HSE run on monoclinic HfO2 (P21/c), La on Hf's site next to La on Hf's site finished: binding energy (positive if they attract) (La_Hf(-1) + La_Hf(-1) → La_Hf–La_Hf(-2)) = -0.07 eV